monoclinic cesium copper thorium selenide Cs2Cu2ThSe4 in C2/m was studied in r2SCAN+rVV10, where its electron occupation of the 5p subshell per cesium atom equals 6.0, its Cs 5p-band center vs. VBM (occupied states) equals -9.26 eV, its electron occupation of the 3d subshell per copper atom equals 9.8, its Cu 3d-band center vs. VBM (occupied states) equals -1.87 eV, its electron occupation of the 6d subshell per thorium atom equals 2.4 and its electron occupation of the 5f subshell per thorium atom equals 0.6.

CsRbTl2F4 in P2/m was studied in DFT (r2SCAN), where its electron occupation of the 6p subshell per thallium atom equals 0.5, its Tl 6p-band center vs. VBM (occupied states) equals -2.72 eV, its electron occupation of the 2p subshell per fluorine atom equals 5.7 and its F 2p-band center vs. VBM (occupied states) equals -2.06 eV.

Within DFT (r2SCAN), cubic vanadium nickel boride V2Ni21B6 in Fm-3m is found to have an electron occupation of the 3d subshell per vanadium atom of 3.8, an occupied V 3d band center relative to the Fermi level of -2.57 eV, an electron occupation of the 3d subshell per nickel atom of 8.8, an occupied Ni 3d band center relative to the Fermi level of -2.32 eV, an electron occupation of the 2p subshell per boron atom of 2.8 and an occupied B 2p band center relative to the Fermi level of -4.95 eV.

trigonal thallium zinc manganese fluoride Tl3Zn2MnF9 in P-3m1 was studied in r2SCAN+U, where its electron occupation of the 3d subshell per manganese atom equals 5.1, its Mn 3d-band center vs. VBM (occupied states) equals -1.75 eV, its electron occupation of the 2p subshell per fluorine atom equals 5.7 and its F 2p-band center vs. VBM (occupied states) equals -3.94 eV.

orthorhombic molybdenum chromium arsenide MoCrAs2 in Imm2 was studied in DFT (r2SCAN), where its electron occupation of the 4p subshell per arsenic atom equals 3.5 and its occupied As 4p band center relative to the Fermi level equals -4.18 eV.

CaAcPuO6 in P-31c was studied in r2SCAN+U, where its electron occupation of the 6d subshell per actinium atom equals 0.9, its Ac 6d-band center vs. VBM (occupied states) equals -2.38 eV, its electron occupation of the 5f subshell per actinium atom equals 0.4, its Ac 5f-band center vs. VBM (occupied states) equals -1.72 eV, its electron occupation of the 6d subshell per plutonium atom equals 1.6 and its Pu 6d-band center vs. VBM (occupied states) equals -3.10 eV.

Within r2SCAN+rVV10, triclinic C15H15ClN2O3 in P-1 is found to have an electron occupation of the 2p subshell per nitrogen atom of 3.8, a N 2p-band center vs. VBM (occupied states) of -5.30 eV, an electron occupation of the 3p subshell per chlorine atom of 5.0 and a Cl 3p-band center vs. VBM (occupied states) of -2.69 eV.

Within DFT (r2SCAN), orthorhombic Sc11Pd4Ag9 intermetallic in Cmmm is found to have an electron occupation of the 3d subshell per scandium atom of 1.8, an occupied Sc 3d band center relative to the Fermi level of -1.90 eV, an electron occupation of the 4d subshell per palladium atom of 9.3, an occupied Pd 4d band center relative to the Fermi level of -3.76 eV, an electron occupation of the 4d subshell per silver atom of 9.7 and an occupied Ag 4d band center relative to the Fermi level of -5.22 eV.

orthorhombic rubidium sodium lithium selenide Rb2NaLiSe2 in Ibam was studied in r2SCAN+rVV10, where its electron occupation of the 4p subshell per rubidium atom equals 6.0, its Rb 4p-band center vs. VBM (occupied states) equals -10.79 eV, its electron occupation of the 4p subshell per selenium atom equals 5.4 and its Se 4p-band center vs. VBM (occupied states) equals -0.79 eV.

Within r2SCAN+rVV10, orthorhombic cesium cerium cadmium selenide CsCeCdSe3 in Cmcm is found to have an electron occupation of the 5p subshell per cesium atom of 6.0, a Cs 5p-band center vs. VBM (occupied states) of -9.06 eV, an electron occupation of the 5d subshell per cerium atom of 1.8, an electron occupation of the 4f subshell per cerium atom of 1.3, a Ce 4f-band center vs. VBM (occupied states) of -0.24 eV and an electron occupation of the 4d subshell per cadmium atom of 10.

tetragonal La5AgGa2 intermetallic in I4/mcm was studied in DFT (r2SCAN), where its electron occupation of the 5d subshell per lanthanum atom equals 2.2, its occupied La 5d band center relative to the Fermi level equals -1.22 eV, its electron occupation of the 4f subshell per lanthanum atom equals 0.1, its occupied La 4f band center relative to the Fermi level equals -0.89 eV, its electron occupation of the 4d subshell per silver atom equals 9.7 and its occupied Ag 4d band center relative to the Fermi level equals -4.96 eV.

Within DFT (r2SCAN), hexagonal zirconium rhodium arsenide Zr6RhAs2 in P-62m is found to have an electron occupation of the 4p subshell per arsenic atom of 3.8 and an occupied As 4p band center relative to the Fermi level of -3.82 eV.